SrAgTe₂Se₄ (space group I4̄2m)
functional: r2SCAN+rVV10
mean atoms-in-molecules (AIM) charge on Ag: 0.30 e
mean atoms-in-molecules (AIM) charge on Sr: 1.55 e
mean atoms-in-molecules (AIM) charge on Te: 0.44 e
mean atoms-in-molecules (AIM) charge on Se: -0.68 e

Sn6SiS4O4 (space group F-43m)
functional: rVV10
ω_max(Γ) of the simulation cell: 734.2 cm^-1

PbIBr (space group Pnma), Te on I's site
functional: r2SCAN+rVV10 with HSE06 band edges
remark: further charges may be stable
trap level Et − Ev (0/3+): 0.94 eV
trap depth Ec − Et (0/3+): 2.32 eV
acceptor ionization energy (-/0): 1.11 eV
trap depth Ec − Et (-/0): 2.15 eV

Ba4SbTe2Cl (space group I4/mmm)
functional: PBEsol
orientationally averaged effective hole mass (harmonic average): 0.308 m_0
arithmetic mean of the Voigt and Reuss shear moduli: 16.60 GPa
modulus of elasticity (Hill average): 41.80 GPa
C11: 76.04 GPa
C12: 8.05 GPa
C13: 8.15 GPa

Sc5O2N3 (space group C2/m), (010) surface
functional: r²SCAN
surface energy per unit area: 1.4 J/m2

orthorhombic strontium dihydride
functional: r2SCANh
formation enthalpy: -0.7 eV per atom
measured: formation enthalpy = -42.3 kcal/mol (distorted PbCl2 type)

Ti₂Pt₂AlSb (space group I4̄2d)
functional: r²SCAN
remark: signs depend on the cell's orientation
NLO coefficient d14: -74.0 pm/V

Ce3Ga3Ge2O10S3 (space group P-62c)
functional: revPBE
net spin moment: 0.1 μB/atom

NdTeO₃Br (space group P4/nmm)
functional: r2SCAN+rVV10
elastic bulk modulus: 42 GPa

Li₄Fe₃V₃Sb₂O₁₆ (space group P1)
functional: r2SCAN+U
Li–O nearest-neighbor distance: 1.80 Å
V–O nearest-neighbor distance: 1.93 Å
Fe–O nearest-neighbor distance: 1.94 Å
Sb–O nearest-neighbor distance: 1.98 Å

VFePd₄ (space group Pmmm)
functional: r²SCAN
hyperbolic bandwidth: 0.00 eV
mean imaginary part of the interband dielectric function from 800 to 2500 nm: 47

m-hafnium dioxide, As dopant on a Hf site
functional: HSE06
trap level Et − Ev (-/+): 2.22 eV
trap depth Ec − Et (-/+): 3.50 eV

CdZn₅S₃Se₃ (space group R3), neutral S vacancy (site 2 of 3), calculated in a cell of 24 atoms
functional: HSE06
mean outward displacement of first-shell atoms from the defect site: -0.001 Å
maximum host-atom displacement: 0.754 Å

Pr₂Cd₃Sb₄ (space group Pc)
functional: r2SCAN+rVV10
formation enthalpy: -0.7 eV per atom

Ag (111) [Fm3̄m] grown on Nb₄AlC₃ (0001) [P6₃/mmc]
functional: r2SCAN+rVV10
work of separation: 3.11 J/m2
shortest nearest-neighbor distance across the interface: 2.75 Å
ΔΦ (Ag relative to Nb₄AlC₃): 0.06 eV

SrSbF₇ (space group P1̄)
functional: r²SCAN
elastic stiffness constant C11: 76.9 GPa
elastic stiffness constant C12: 22.7 GPa
elastic stiffness constant C13: 13.0 GPa
elastic stiffness constant C22: 61.3 GPa
elastic stiffness constant C23: 37.4 GPa
elastic stiffness constant C33: 48.0 GPa

InAl3(BO3)4 (space group R32)
functional: r²SCAN
electron Fröhlich parameter αe: 2.18
stabilisation energy of the electron polaron: 178 meV
m*_pol (electron): 0.88 m_0
αh: 10.3
average energy of the polar longitudinal-optic modes: 80 meV

FePd4Au3 (space group P4/mmm)
functional: r²SCAN
magnetic polarization J: 0.37 T
spin polarisation P(EF): -28 %

La3(TeO6)(BO3) (space group P63)
functional: r²SCAN
remark: signs depend on the cell's orientation
ionic contribution to the electro-optic coefficient r13: -0.54 pm/V
ionic contribution to the electro-optic coefficient r51: -0.46 pm/V
ionic contribution to the electro-optic coefficient r41: 0.23 pm/V
ionic contribution to the electro-optic coefficient r33: -0.26 pm/V

LaAs2 (space group Cc), La vacancy, site 4a at 0.39 0.2 0.21, in the growth that favours it most
functional: r2SCAN with HSE06 band edges
formation energy with the Fermi level at midgap: 2.22 eV

Sc3MgAg2 (space group P4/mmm)
functional: r²SCAN
Re εr at 633 nm wavelength: -3.7
ε2 at 633 nm: 11

Sr₂CaSe₃ (space group P3̄m1), mobile holes (h⁺)
functional: r2SCAN+SOC
Seebeck coefficient at 300 K and a carrier concentration of 1e+18 cm⁻³: 496 μV K⁻¹
Seebeck coefficient at 300 K and a carrier concentration of 1e+19 cm⁻³: 301 μV K⁻¹
Seebeck coefficient at 300 K and a carrier concentration of 1e+20 cm⁻³: 128 μV K⁻¹

Cu2Te2O5Br2 (space group P-4), at 600 K
functional: r²SCAN
median heat-carrier MFP: 6.3 nm
thermal-conductivity-weighted median phonon group velocity: 1.6 km/s
median phonon lifetime (heat-carrying modes): 3.9 ps

TiRh₄Ga₃ (space group P4/mmm)
functional: r²SCAN
bare Drude plasma energy: 3.85 eV
minimum unscreened ħω_p over polarizations: 2.94 eV
lowest plasmon energy: 18.91 eV
fraction of incident sunlight absorbed by an opaque specimen: 49 %
visible light transmittance of a 10 nm film: 18 %
hyperbolic bandwidth: 0.00 eV